DFT results

Within r²SCAN+rVV10, SSr3Te2 in I4/mmm, tetragonal is found to have an in-plane electron effective mass m*_ab of 0.31 m0 and a m_e* along c of 0.69 m0.
Within r²SCAN+rVV10, a SnS/ZrNCl heterobilayer (remark: unreliable, as it has next to no gap) is found to have an adhesion energy of 13.44 meV Å⁻², a d_interlayer of 3.441 Å and an interfacial dipole of 0.096 eV.
Within rVV10, As2S2Se in R-3m is found to have a lowest optical phonon frequency at Γ (imaginary shown as negative) of -81.37 1/cm.
CTe5Zr4 in C2/m, monoclinic was studied in r²SCAN+rVV10, where its ε_1 at 633 nm equals 9.5 and its optical dielectric constant (imaginary part, 633 nm) equals 9.9.
GeLa2Pd4Sb3 in P-4m2, tetragonal was studied in r2SCAN, where its Drude plasma energy ħΩ_p equals 3.68 eV, its square root of the mean-square Fermi velocity equals 5.15 ×10⁵ m/s, its λ × ρ_0 equals 20.6 ×10⁻¹⁶ Ω m², its smallest principal plasma frequency equals 2.62 eV, its ω_p,max equals 4.11 eV and its resistivity scaling figure of merit ρλ for the best axis equals 16.6 ×10⁻¹⁶ Ω m².
Holes in SnGe3Te4 in Pmn21 was studied in r²SCAN + spin-orbit coupling (remark: The undoped crystal's own electrons and holes change the coefficient by 10 μV/K or more up to 10¹⁸ per cm³ at 600 K and up to 10¹⁹ at 900 K, and the second set's often at heavier doping and lower temperature too. Those values hang on the gap, and on giving electrons and holes the same relaxation time. r2SCAN usually makes a gap too narrow. HSE06 gives these bands a gap of 0.64 eV), where its maximum S²σ/τ at room temperature equals 21 ×10¹⁰ W/(m K² s), its maximum S²σ/τ at 600 K equals 62 ×10¹⁰ W/(m K² s) and its maximum S²σ/τ at 900 K equals 94 ×10¹⁰ W/(m K² s).
AgCdCsSeTe(100) surface in Pnma, orthorhombic was studied in r²SCAN+rVV10, where its surface ionisation energy equals 2.83 eV.
Within r²SCAN+D3(BJ)-ATM, CdHgS2 in Pmc21 is found to have a ΔH_f of -0.55 eV per atom.
The (10-11) surface of Ta6Fe7 in R-3m (ending in half a plane of Ta over 2 Fe and, on the other side, ending in half a plane of Ta over Ta and Fe) was studied in r2SCAN, where its surface energy averaged over both terminations equals 3.01 J m⁻² and its average isotropic surface stress (positive = tensile) equals 2.1 N/m.
Within PBEsol, Pt4W in I4/m, tetragonal is found to have a density of states within about 0.2 eV of the Fermi energy of 0.854 states/eV per atom.
BaCu3O4 in Cmmm (+1.5% uniaxial strain along [001]) was studied in r2SCAN, where its net magnetization equals 0.12 μB/atom.
Within r2SCAN, Sm3WO6(BO3) in P63 (at 300 K) is found to have a phonon thermal conductivity (κ_ph) of 3.0 W m-1 K-1, an isotopically pure κ_ph of 3.1 W m-1 K-1, a lattice thermal conductivity at a grain size of 100 nm of 2.2 W m-1 K-1, a phonon thermal diffusivity of 1.2 mm²/s, an isochoric heat capacity Cv of 2.42 MJ/(m³ K) and an anharmonic linewidth/frequency (heat-capacity-weighted, %) of 2.4.